Computed values

[r2SCAN meta-GGA] monoclinic MgCoSn3 (C2/m, No. 12): mean Bader basin volume (Mg) = 7.2 Å³, mean Bader basin volume (Co) = 19.7 Å³, mean Bader basin volume (Sn) = 27.2 Å³
[r2SCAN meta-GGA] rhombohedral Na8Si7O18 (R-3m, No. 166): mean Bader basin volume (Na) = 7.7 Å³, mean Bader basin volume (Si) = 2.8 Å³, mean Bader basin volume (O) = 15.8 Å³